Simulation summary

r2SCAN+U run on Sr2Ti2O5 (strontium titanium oxide) in C2/m finished: cell volume V = 490.0 Å³, number of atoms in the cell = 36
EAM (force field) run on Mo2Ag2Cu intermetallic in I4mm (remark: doubtful: it relaxed to a cell whose proportions differ from the given one's by over 8%) finished: cell volume V = 164.4 Å³, number of atoms in the cell = 10, volume per atom = 16.44 Å³
DFT-r2SCAN run on Co2ZnGa intermetallic in I4/mmm finished: cell volume V (8 atoms) = 93.92 Å³
DFT-PBEsol run on BGa3In2Sb6 in Pmm2 finished: cell volume V (Z = 1) = 340.5 Å³, volume per atom = 28.38 Å³
DFT-PBEsol run on B2CNi2Y in I4/mmm finished: cell volume V (Z = 2) = 126.6 Å³
r2SCAN+rVV10 run on CoPd intermetallic in P-6m2 finished: cell volume V (2 atoms) = 25.97 Å³
DFT-r2SCAN run on In2MgN22P12 in Pm finished: cell volume V = 485.4 Å³, number of atoms in the cell = 37
DFT-r2SCAN run on Sr3Ti2O6 (strontium titanium oxide) in I4/mmm finished: cell volume V = 306.9 Å³, number of formula units Z = 2
MACE-MPA-0 (machine-learned potential) run on SiSn in P63mc finished: cell volume V = 327.8 Å³, number of formula units Z = 6
DFT-PBEsol run on CaCo2As2 (calcium cobalt arsenide) in I4/mmm finished: cell volume V = 157.7 Å³, number of formula units Z = 2, volume per atom = 15.77 Å³
PET-OMAD-S (machine-learned potential) run on AuCuGe2La2Zn4 in Amm2 finished: cell volume V (Z = 2) = 376.7 Å³
r2SCAN+rVV10 run on filled β-cristobalite-type CsN2Ta finished: cell volume V = 695.7 Å³, number of formula units Z = 8, volume per atom = 21.74 Å³
DFT-PBEsol run on Pb3Nb2SnO9 in Pm finished: cell volume V (15 atoms) = 227.2 Å³
r2SCAN+rVV10 run on BaCaZnTe3 (barium calcium zinc telluride) in Cmcm finished: cell volume V = 787.9 Å³, number of atoms in the cell = 24, volume per atom = 32.83 Å³
DFT-r2SCAN run on NiAu4Ag intermetallic in P4/mmm finished: cell volume V (6 atoms) = 97.67 Å³
DFT-HSE06 run on Na6OTe2 in Fm-3m finished: cell volume V = 899.8 Å³, number of atoms in the cell = 36, volume per atom = 24.99 Å³
DFT-PBEsol run on Cd2SSe in P-4m2 finished: cell volume V (4 atoms) = 105.9 Å³
MACE-MPA-0 (machine-learned potential) run on In4GaSb5 (indium gallium antimonide) in I-4m2 finished: cell volume V = 695.7 Å³, number of atoms in the cell = 20
DFT-PBEsol run on CaAu2Si2 (calcium gold silicide) in I4/mmm finished: cell volume V = 185.3 Å³, number of atoms in the cell = 10, volume per atom = 18.53 Å³
DFT-r2SCAN run on ORbTeY in Pmm2 finished: cell volume V (Z = 1) = 134.6 Å³
PET-OMAD-S+D3(BJ) (machine-learned potential) run on CsLi2RbSe4Zr in P2 finished: cell volume V = 248.2 Å³, number of formula units Z = 1
rev-vdW-DF2 run on Bi4GeTe7 in P-3m1 finished: cell volume V = 400.2 Å³, number of formula units Z = 1, volume per atom = 33.35 Å³
DFT-PBEsol run on TlSe-type GaInSe2 finished: cell volume V (16 atoms) = 392.5 Å³
PET-OMat-S (machine-learned potential) run on InGa3O6 (indium gallium oxide) in Cm finished: cell volume V = 246.2 Å³, number of formula units Z = 2
DFT-r2SCAN run on HInO2 in Pmn21 finished: cell volume V (8 atoms) = 80.37 Å³
DFT-r2SCAN run on LaYO3 (lanthanum yttrium oxide) in Cm finished: cell volume V = 460.8 Å³, number of atoms in the cell = 30
DFT-PBEsol run on LuPd3Au intermetallic in Cm finished: cell volume V (10 atoms) = 165.9 Å³
WC run on Hg5S4Se in Cm finished: cell volume V = 528.6 Å³, number of formula units Z = 2
rVV10 run on smithsonite (CO3Zn) finished: cell volume V (hexagonal axes, Z = 6) = 291.3 Å³
r2SCAN+rVV10 run on NaCu2HfCl8 in P-1 finished: cell volume V = 289.7 Å³, number of formula units Z = 1
DFT-r2SCAN run on Al6Pd5Ni intermetallic in Immm finished: cell volume V (Z = 2) = 331.6 Å³, volume per atom = 13.82 Å³
DFT-r2SCAN run on ScYN2 (scandium yttrium nitride) in C2 finished: cell volume V (Z = 6) = 313.3 Å³